{"compound": "Sc5MgZn6", "space_group": "Immm", "method": "r2SCAN", "number of electrons in occupied 3d states per Sc atom": 2.2, "occupied Sc 3d band centre relative to E_F [eV]": -1.58, "number of electrons in occupied 3d states per Zn atom": 9.9, "occupied Zn 3d band centre relative to E_F [eV]": -7.29}
{"compound": "Sr3Pd3Ga8", "space_group": "C2/m", "method": "r2SCAN", "number of electrons in occupied 4d states per Pd atom": 9.3, "occupied Pd 4d band centre relative to E_F [eV]": -3.39, "number of electrons in occupied 4s states per Ga atom": 1.2, "occupied Ga 4s band centre relative to E_F [eV]": -6.26, "number of electrons in occupied 4p states per Ga atom": 2.2, "occupied Ga 4p band centre relative to E_F [eV]": -2.89}
{"compound": "C7H6N4O4", "space_group": "P-1", "method": "r2SCAN+rVV10", "number of electrons in occupied 2p states per C atom": 2.7, "centre of gravity of the occupied C 2p states with respect to the top of the valence band [eV]": -5.49, "number of electrons in occupied 1s states per H atom": 0.6, "centre of gravity of the occupied H 1s states with respect to the top of the valence band [eV]": -6.98, "number of electrons in occupied 2p states per O atom": 4.4, "centre of gravity of the occupied O 2p states with respect to the top of the valence band [eV]": -4.13}
{"compound": "Cs3Tb3PuS8", "space_group": "R-3m", "method": "r2SCAN+rVV10", "number of electrons in occupied 3p states per S atom": 4.8, "centre of gravity of the occupied S 3p states with respect to the top of the valence band [eV]": -1.75}
{"compound": "Nb10Sn7", "space_group": "P-31m", "method": "r2SCAN", "number of electrons in occupied 4d states per Nb atom": 4.4, "occupied Nb 4d band centre relative to E_F [eV]": -2.30, "number of electrons in occupied 5s states per Sn atom": 1.2, "occupied Sn 5s band centre relative to E_F [eV]": -8.53, "number of electrons in occupied 5p states per Sn atom": 2.7, "occupied Sn 5p band centre relative to E_F [eV]": -3.52}
{"compound": "NbMn2Pt3", "space_group": "P4/mmm", "method": "r2SCAN", "number of electrons in occupied 4d states per Nb atom": 4.2, "occupied Nb 4d band centre relative to E_F [eV]": -2.67, "number of electrons in occupied 3d states per Mn atom": 5.5, "occupied Mn 3d band centre relative to E_F [eV]": -3.39, "number of electrons in occupied 5d states per Pt atom": 9.0, "occupied Pt 5d band centre relative to E_F [eV]": -3.87}
{"compound": "CsYZnSe3", "space_group": "Cmcm", "method": "r2SCAN+rVV10", "number of electrons in occupied 5p states per Cs atom": 6.0, "centre of gravity of the occupied Cs 5p states with respect to the top of the valence band [eV]": -7.91, "number of electrons in occupied 4d states per Y atom": 1.8, "number of electrons in occupied 3d states per Zn atom": 10, "centre of gravity of the occupied Zn 3d states with respect to the top of the valence band [eV]": -6.39, "number of electrons in occupied 4p states per Se atom": 5.0}
{"compound": "K2EuTa5O15", "space_group": "Pbam", "method": "r2SCAN", "number of electrons in occupied 3p states per K atom": 6.0, "centre of gravity of the occupied K 3p states with respect to the top of the valence band [eV]": -11.62, "number of electrons in occupied 5d states per Eu atom": 1.0, "centre of gravity of the occupied Eu 5d states with respect to the top of the valence band [eV]": -3.05, "number of electrons in occupied 4f states per Eu atom": 6.3, "centre of gravity of the occupied Eu 4f states with respect to the top of the valence band [eV]": -1.14}
{"compound": "ZrTi2Ni2Pd2As4", "space_group": "Pm", "method": "r2SCAN", "number of electrons in occupied 4d states per Zr atom": 3.1, "occupied Zr 4d band centre relative to E_F [eV]": -3.06, "number of electrons in occupied 3d states per Ti atom": 2.9, "occupied Ti 3d band centre relative to E_F [eV]": -2.24, "number of electrons in occupied 3d states per Ni atom": 8.9, "occupied Ni 3d band centre relative to E_F [eV]": -2.02}
{"compound": "Mg3Pt12Bi", "space_group": "P4/mmm", "method": "r2SCAN", "number of electrons in occupied 5d states per Pt atom": 9.1, "occupied Pt 5d band centre relative to E_F [eV]": -3.27, "number of electrons in occupied 6s states per Bi atom": 1.8, "occupied Bi 6s band centre relative to E_F [eV]": -11.24, "number of electrons in occupied 6p states per Bi atom": 2.9, "occupied Bi 6p band centre relative to E_F [eV]": -5.44}
{"compound": "Ca2Au4ZnSi3", "space_group": "P-4m2", "method": "r2SCAN", "number of electrons in occupied 5d states per Au atom": 9.6, "occupied Au 5d band centre relative to E_F [eV]": -5.59, "number of electrons in occupied 3d states per Zn atom": 10, "occupied Zn 3d band centre relative to E_F [eV]": -7.72, "number of electrons in occupied 3p states per Si atom": 3.5, "occupied Si 3p band centre relative to E_F [eV]": -3.54}
{"compound": "La6PdAg2", "space_group": "Amm2", "method": "r2SCAN", "number of electrons in occupied 5d states per La atom": 2.3, "occupied La 5d band centre relative to E_F [eV]": -1.22, "number of electrons in occupied 4f states per La atom": 0.1, "occupied La 4f band centre relative to E_F [eV]": -1.21, "number of electrons in occupied 4d states per Pd atom": 9.1, "occupied Pd 4d band centre relative to E_F [eV]": -3.71}
{"compound": "La4AlTe3", "space_group": "P2/c", "method": "r2SCAN+rVV10", "number of electrons in occupied 5d states per La atom": 2.1, "occupied La 5d band centre relative to E_F [eV]": -2.39, "number of electrons in occupied 4f states per La atom": 0.1, "occupied La 4f band centre relative to E_F [eV]": -1.99, "number of electrons in occupied 3p states per Al atom": 2.3, "occupied Al 3p band centre relative to E_F [eV]": -0.73}
{"compound": "Ca2(OH)2BrCl", "space_group": "P3m1", "method": "r2SCAN", "number of electrons in occupied 3p states per Cl atom": 5.8, "centre of gravity of the occupied Cl 3p states with respect to the top of the valence band [eV]": -1.97}
{"compound": "Au2Sn", "space_group": "Pnma", "method": "r2SCAN", "number of electrons in occupied 5d states per Au atom": 9.7, "occupied Au 5d band centre relative to E_F [eV]": -4.70, "number of electrons in occupied 5s states per Sn atom": 1.7, "occupied Sn 5s band centre relative to E_F [eV]": -6.99, "number of electrons in occupied 5p states per Sn atom": 2.5, "occupied Sn 5p band centre relative to E_F [eV]": -3.86}
{"compound": "KGa2VO6", "space_group": "C2/c", "method": "r2SCAN", "number of electrons in occupied 3d states per V atom": 2.9, "centre of gravity of the occupied V 3d states with respect to the top of the valence band [eV]": -3.38, "number of electrons in occupied 2p states per O atom": 4.9, "centre of gravity of the occupied O 2p states with respect to the top of the valence band [eV]": -2.17}
{"compound": "LaOI", "space_group": "P4/nmm", "method": "r2SCAN+rVV10", "number of electrons in occupied 5p states per I atom": 5.3, "centre of gravity of the occupied I 5p states with respect to the top of the valence band [eV]": -1.20}
{"compound": "Ba2In2Ge2As", "space_group": "C2/m", "method": "r2SCAN", "number of electrons in occupied 5p states per Ba atom": 6.0, "occupied Ba 5p band centre relative to E_F [eV]": -13.47, "number of electrons in occupied 5s states per In atom": 1.4, "occupied In 5s band centre relative to E_F [eV]": -4.50, "number of electrons in occupied 5p states per In atom": 1.8, "number of electrons in occupied 4s states per Ge atom": 1.6}
{"compound": "La3Pd2Ag9", "space_group": "Immm", "method": "r2SCAN", "number of electrons in occupied 4d states per Ag atom": 9.8, "occupied Ag 4d band centre relative to E_F [eV]": -5.00}
{"compound": "Tl2RhBr6", "space_group": "Fm-3m", "method": "r2SCAN+rVV10", "number of electrons in occupied 6s states per Tl atom": 2.0, "occupied Tl 6s band centre relative to E_F [eV]": -3.46, "number of electrons in occupied 6p states per Tl atom": 0.8, "number of electrons in occupied 4d states per Rh atom": 7.6, "occupied Rh 4d band centre relative to E_F [eV]": -2.62, "number of electrons in occupied 4p states per Br atom": 5.2}
{"compound": "Ni4AuGa3", "space_group": "P4/mmm", "method": "r2SCAN", "number of electrons in occupied 3d states per Ni atom": 8.9, "occupied Ni 3d band centre relative to E_F [eV]": -1.96, "number of electrons in occupied 5d states per Au atom": 9.6, "occupied Au 5d band centre relative to E_F [eV]": -5.40, "number of electrons in occupied 4s states per Ga atom": 1.2, "occupied Ga 4s band centre relative to E_F [eV]": -7.68}
{"compound": "C7H5ClO2Ru", "space_group": "P21/c", "method": "r2SCAN+rVV10", "number of electrons in occupied 4d states per Ru atom": 6.8, "centre of gravity of the occupied Ru 4d states with respect to the top of the valence band [eV]": -2.53, "number of electrons in occupied 1s states per H atom": 0.7, "centre of gravity of the occupied H 1s states with respect to the top of the valence band [eV]": -6.49, "number of electrons in occupied 2p states per C atom": 2.6, "centre of gravity of the occupied C 2p states with respect to the top of the valence band [eV]": -5.24}
{"compound": "Ta2CN", "space_group": "P4/mmm", "method": "r2SCAN", "number of electrons in occupied 5d states per Ta atom": 3.3, "occupied Ta 5d band centre relative to E_F [eV]": -4.76, "number of electrons in occupied 2p states per C atom": 3.4, "occupied C 2p band centre relative to E_F [eV]": -5.30, "number of electrons in occupied 2p states per N atom": 4.1, "occupied N 2p band centre relative to E_F [eV]": -6.85}
{"compound": "TiAs2Te6", "space_group": "C2/m", "method": "r2SCAN+rVV10", "number of electrons in occupied 5s states per Te atom": 1.9, "occupied Te 5s band centre relative to E_F [eV]": -10.82, "number of electrons in occupied 5p states per Te atom": 4.2, "occupied Te 5p band centre relative to E_F [eV]": -2.43}
{"compound": "Ta4Zn3", "space_group": "P6/mmm", "method": "r2SCAN", "number of electrons in occupied 5d states per Ta atom": 4.3, "occupied Ta 5d band centre relative to E_F [eV]": -2.11, "number of electrons in occupied 3d states per Zn atom": 9.9, "occupied Zn 3d band centre relative to E_F [eV]": -7.42}
{"compound": "Ba2AgIn", "space_group": "P4/mmm", "method": "r2SCAN", "number of electrons in occupied 5p states per In atom": 2.8, "occupied In 5p band centre relative to E_F [eV]": -0.85}
{"compound": "K3AmF8", "space_group": "I4/mmm", "method": "r2SCAN", "number of electrons in occupied 3p states per K atom": 6.0, "centre of gravity of the occupied K 3p states with respect to the top of the valence band [eV]": -9.71, "number of electrons in occupied 6d states per Am atom": 1.1, "centre of gravity of the occupied Am 6d states with respect to the top of the valence band [eV]": -3.11, "number of electrons in occupied 5f states per Am atom": 5.5, "centre of gravity of the occupied Am 5f states with respect to the top of the valence band [eV]": -1.74}
{"compound": "NbPtAu", "space_group": "Cmcm", "method": "r2SCAN", "number of electrons in occupied 4d states per Nb atom": 4.2, "occupied Nb 4d band centre relative to E_F [eV]": -2.62, "number of electrons in occupied 5d states per Pt atom": 8.9, "occupied Pt 5d band centre relative to E_F [eV]": -3.90, "number of electrons in occupied 5d states per Au atom": 9.7, "occupied Au 5d band centre relative to E_F [eV]": -4.70}
{"compound": "Y2At3", "space_group": "C2/m", "method": "r2SCAN+rVV10", "number of electrons in occupied 4d states per Y atom": 1.9, "centre of gravity of the occupied Y 4d states with respect to the top of the valence band [eV]": -1.87, "number of electrons in occupied 6p states per At atom": 5.2, "centre of gravity of the occupied At 6p states with respect to the top of the valence band [eV]": -3.59}
{"compound": "FePd15Bi4", "space_group": "P4/mmm", "method": "r2SCAN", "number of electrons in occupied 6p states per Bi atom": 3.0, "occupied Bi 6p band centre relative to E_F [eV]": -4.73}
{"compound": "Hf2TiNi2", "space_group": "P4/mbm", "method": "r2SCAN", "number of electrons in occupied 5d states per Hf atom": 3.2, "occupied Hf 5d band centre relative to E_F [eV]": -2.28, "number of electrons in occupied 3d states per Ti atom": 2.8, "occupied Ti 3d band centre relative to E_F [eV]": -1.29, "number of electrons in occupied 3d states per Ni atom": 8.8, "occupied Ni 3d band centre relative to E_F [eV]": -2.45}
{"compound": "Fr2Mg3S4", "space_group": "Ibam", "method": "r2SCAN+rVV10", "number of electrons in occupied 3p states per S atom": 5.4, "centre of gravity of the occupied S 3p states with respect to the top of the valence band [eV]": -1.02}